Simulation summary

- K2ZrF6 (space group C2/c): r2SCAN+rVV10 formation energy -3.74 eV/atom
- LaTh2Ir3Cd3 (space group Amm2, orthorhombic): PBEsol formation energy -0.55 eV/atom
- SnIrSe (space group P2_1/c, monoclinic): r2SCAN formation energy -0.46 eV/atom
- LiCu5P2 (space group Immm, orthorhombic): r2SCAN formation energy -0.21 eV/atom